CsKCo2Br6 [C2/c] | r2SCAN+U+rVV10 | energy above the convex hull: 57 meV atom⁻¹ | crystallographic density Dx: 3.66 g cm⁻³
Na2HgSnSe4 [I-4] | r2SCAN+rVV10 | energy above the convex hull: 45 meV atom⁻¹ | E_coh: 2.89 eV/atom | crystallographic density Dx: 4.74 g cm⁻³ | formation energy with SOC: -0.732 eV/atom
RbPb3Cl7 [C2/m] | r2SCAN+rVV10 | energy above the convex hull: 64 meV atom⁻¹ | E_coh: 3.33 eV/atom | crystallographic density Dx: 4.90 g cm⁻³ | formation energy with SOC: -1.484 eV/atom
Tl3Sc(BO3)2 [P-3m1] | r2SCAN meta-GGA | energy above the convex hull: 17 meV atom⁻¹ | E_coh: 5.50 eV/atom | crystallographic density Dx: 7.22 g cm⁻³ | formation energy with SOC: -2.155 eV/atom